[r²SCAN+U] Y2MgNiO6 in R-3: average Y Bader charge = 2.24 e, average Mg Bader charge = 1.75 e, average Ni Bader charge = 1.57 e, average O Bader charge = -1.30 e
[r2SCAN] BaKO7Si2Y in P21/c, no. 14: average K Bader charge = 0.86 e, average Ba Bader charge = 1.63 e, average Y Bader charge = 2.30 e, average Si Bader charge = 3.30 e, average O Bader charge = -1.63 e